Computed values

Compound; Symmetry; System; Functional; Remark; Result; observed
potassium (K); Im-3m, #229; pressurized to 6 GPa; DFT-PBE; -; "constant-pressure heat capacity (Cp) at room temperature 25.17 J/(mol K); S at 298.15 K 49.78 J/(mol K)"; "K (Im-3m) at ambient pressure: standard entropy 64.18 J/(mol K) (298.15 K); K (bcc, Im-3m) at ambient pressure: heat capacity 29.6 J/(mol K) (298 K)"
beta-lanthanum (La); -; -; DFT-PBE; -; "constant-pressure heat capacity (Cp) at room temperature 26.09 J/(mol K); S at 298.15 K 58.45 J/(mol K)"; "La (Mg type): standard entropy 13.6 cal/(mol K) (298 K); La (α, dhcp, P63/mmc): heat capacity 27.1 J/(mol K) (300 K)"
rubidium (Rb); Im-3m, #229; pressurized to 6 GPa; DFT-PBEsol; -; "constant-pressure heat capacity (Cp) at room temperature 25.45 J/(mol K); S at 298.15 K 60.29 J/(mol K)"; "Rb (Im-3m) at ambient pressure: standard entropy 76.78 J/(mol K) (298.15 K); Rb (bcc, Im-3m) at ambient pressure: heat capacity 31.06 J/(mol K) (298 K)"
rock-salt zirconium carbide (ZrC); Fm-3m, #225; pressurized to 6 GPa; PET-OMAD-S (machine-learned potential); doubtful: the result may have an error that comes from the set-up or the analysis; "constant-pressure heat capacity (Cp) at room temperature 37.64 J/(mol K); S at 298.15 K 33.28 J/(mol K)"; ZrC (Fm-3m) at ambient pressure: heat capacity 37.9 J/(mol K) (298 K), standard entropy 33.32 J/(mol K) (298 K)
zinc telluride (ZnTe); F-43m, #216; pressurized to 3 GPa; DFT-PBEsol; -; "constant-pressure heat capacity (Cp) at room temperature 47.90 J/(mol K); S at 298.15 K 80.08 J/(mol K)"; "ZnTe (sphalerite, F-43m) at ambient pressure: heat capacity 51 J/(mol K) (298 K); ZnTe (zincblende, F-43m) at ambient pressure: standard entropy 77.8 J/(mol K) (298 K)"
B1 potassium chloride (KCl); -; pressurized to 8 GPa; DFT (LDA); -; "constant-pressure heat capacity (Cp) at room temperature 47.10 J/(mol K); S at 298.15 K 65.44 J/(mol K)"; "KCl (Fm-3m) at ambient pressure: heat capacity 50.887 J/(mol K) (298.15 K, from polynomial fit to data); KCl (sylvite, Fm-3m) at ambient pressure: standard entropy 82.59 J/(mol K) (298 K)"
alpha-tin (Sn); Fd-3m, #227; -; PET-OMAD-S (machine-learned potential); -; "constant-pressure heat capacity (Cp) at room temperature 24.21 J/(mol K); S at 298.15 K 45.24 J/(mol K)"; heat capacity 25.77 J/(mol K) (gray tin, 298 K), standard entropy 44 J/(mol K) (grey, 298 K)
CaMgGe2O6; R-3, #148; -; DFT-PBEsol; -; "constant-pressure heat capacity (Cp) at room temperature 185.4 J/(mol K); S at 298.15 K 160.8 J/(mol K); directionally averaged long-wavelength refractive index 1.808; optical anisotropy Δn (ne − no) -0.120"; -
Y2BiAs; P4/mmm; -; DFT-PBEsol; -; "constant-pressure heat capacity (Cp) at room temperature 98.72 J/(mol K); S at 298.15 K 158.96 J/(mol K)"; -
rock-salt barium oxide (BaO); Fm-3m, #225; pressurized to 6 GPa; DFT-PBEsol; -; "constant-pressure heat capacity (Cp) at room temperature 46.92 J/(mol K); S at 298.15 K 69.10 J/(mol K)"; BaO (Fm-3m) at ambient pressure: heat capacity 47.78 J/(mol K), standard entropy 70.2 J/(mol K) (298 K)